Computed values

rhombohedral Co1 Fe1 (space group R-3m) / DFT-PBE / net moment per formula unit: 4.14 μB